RhSeI [P2$_1$/m]; DFT (LDA) (remark: doubtful: it relaxed to a cell whose proportions differ from the given one's by over 8%); cell volume 143.7 Å³; number of formula units Z 2
L21 Co$_2$MnGa; PET-OMat-S (machine-learned potential); cell volume 184.3 Å³; number of atoms in the cell 16
TiNb$_2$CN$_2$ [Cm]; HSEsol; cell volume (12 atoms) 124.8 Å³
CaB2O4 [Pbcn]; hybrid DFT (HSE06); cell volume (28 atoms) 312.2 Å³
CoAl6 [C2/m]; MACE-MPA-0 (machine-learned potential); cell volume (Z = 2) 207.9 Å³
Bi$_3$Ge$_5$PoO$_{15}$(BO$_3$) [P1]; r2SCANh; cell volume (Z = 1) 409.4 Å³
Ba$_2$OsGaO$_6$ [Fm$\bar{3}$m]; DFT (PBEsol) (remark: not the ground state); cell volume (40 atoms) 504.5 Å³
KB$_5$O$_6$(OH)$_4$·2H$_2$O [Aea2]; r2SCAN+rVV10; cell volume (Z = 4) 1070 Å³; volume per atom 10.29 Å³
low quartz (SiO$_2$); Vashishta (force field); cell volume (Z = 3) 113.2 Å³
Tl$_2$MnSnBr$_6$ [R$\bar{3}$]; DFT (r2SCAN); cell volume (hexagonal axes, Z = 3) 995.3 Å³
Zr$_4$Ga$_2$CN [P$\bar{3}$m1]; PET-MAD-S 1.6 (machine-learned potential); cell volume 132.5 Å³; number of formula units Z 1
MnNi$_3$ [P4/mmm]; DFT (PBE) (remark: not the ground state); cell volume 44.17 Å³; number of formula units Z 1
LiBaF$_3$ [Pm$\bar{3}$m]; DFT (r2SCAN); cell volume 63.10 Å³; number of formula units Z 1; volume per atom 12.62 Å³
CaSn$_3$ [Pm$\bar{3}$m]; DFT (r2SCAN); cell volume (Z = 1) 106.4 Å³
TlYSe2 [P63/mmc]; r2SCAN+rVV10; cell volume 456.8 Å³; number of formula units Z 4
Cu$_5$Hg$_2$Al [I4/mmm]; TM (remark: doubtful: the cell isn't fully relaxed); cell volume (Z = 2) 222.1 Å³
TiAgAl$_2$ [P$\bar{6}$m2]; LAK; cell volume (Z = 1) 67.67 Å³
ScNi$_2$Si$_2$ [I4/mmm]; PET-OMAD-S (machine-learned potential); cell volume 135.5 Å³; number of atoms in the cell 10
V$_3$Se$_4$ [P6$_3$/m]; PET-OMat-S (machine-learned potential); cell volume (14 atoms) 270.4 Å³
InAl$_3$P$_2$As$_2$ [Amm2]; hybrid DFT (HSE06); cell volume 366.7 Å³; number of formula units Z 2
Sc$_3$TiNi$_2$ [P4/mmm]; DFT (PBEsol); cell volume (Z = 1) 100.3 Å³
Pt10InPb [Pmmm]; r2SCAN+rVV10; cell volume (12 atoms) 192.0 Å³
Al$_5$N$_4$Sb [R3m]; DFT (PBEsol); cell volume (hexagonal axes, Z = 3) 398.2 Å³
MgTiAgIn [P4mm]; HSEsol; cell volume (Z = 1) 73.92 Å³
CaMgIn [P4/nmm]; DFT (PBEsol); cell volume 163.0 Å³; number of atoms in the cell 6
B2 PtAl [Pm$\bar{3}$m]; PET-OMAD-S (machine-learned potential); cell volume (Z = 1) 28.63 Å³; volume per atom 14.32 Å³
Rb$_2$LiVO$_4$ [Cmc2$_1$]; DFT (r2SCAN); cell volume (Z = 4) 539.2 Å³
Zn5S3Se2 [R3m]; Stillinger-Weber (force field); cell volume (hexagonal axes) 630.5 Å³; number of formula units Z 3
Zr3Pt2Be [Fd-3m]; DFT (r2SCAN); cell volume (96 atoms) 1700 Å³; volume per atom 17.71 Å³
Pd$_5$AuP [P4/mmm]; PET-MAD-S 1.6 (machine-learned potential); cell volume 107.5 Å³; number of formula units Z 1; volume per atom 15.36 Å³
TiCu3Zn4 [P4/mmm]; SevenNet-l3i5 (machine-learned potential) (remark: doubtful: it relaxed to a cell whose proportions differ from the given one's by over 8%); cell volume (8 atoms) 110.9 Å³; volume per atom 13.87 Å³
CdMg$_2$S$_2$Se [R3m]; DFT (r2SCAN); cell volume (hexagonal axes) 444.5 Å³; number of atoms in the cell 18; volume per atom 24.69 Å³